Task: estimate the DFT (PBEsol) result for rhombohedral ordered Ga0.5Al0.5N (R3m) (-1.6% isotropic strain within the (0001) plane).
Answer: a-axis lattice constant 3.090 Å, cell parameter along the c axis 15.48 Å, mass density 4.853 g/cm3, mean distance to the closest neighbouring atom 1.894 Å, smallest first-neighbour distance of aluminum 1.884 Å and longest Al–X distance (X = first-shell neighbor) 1.888 Å

Task: estimate the DFT (PBEsol) result for tetragonal ordered Sc0.5In0.5N (I-42d).
Answer: a-axis lattice constant 4.900 Å, cell parameter along the c axis 9.889 Å, mass density 5.253 g/cm3 and mean distance to the closest neighbouring atom 2.110 Å

Task: estimate the DFT (PBE) result for tetragonal ordered Na0.5Li0.5Ba0.75Sr0.25H3 (P-4m2).
Answer: a-axis lattice constant 5.788 Å and cell parameter along the c axis 8.181 Å

Experimentally, unstrained BN (phase not stated) has a density of 2.3 g/cm³ (pyrolytic). Experimentally, unstrained BN (α-BN, graphite type, P-6m2) has a = 2.504, c = 6.674 Å.
Q: What does rev-vdW-DF2 give for hexagonal BN (P-6m2) (+3% isotropic strain within the (0001) plane)?
A: The a-axis lattice constant is 2.587 Å, the cell parameter along the c axis is 6.494 Å, the mass density is 2.189 g/cm3, the mean distance to the closest neighbouring atom is 1.494 Å, the smallest first-neighbour distance of boron is 1.494 Å and the longest B–X distance (X = first-shell neighbor) is 1.494 Å.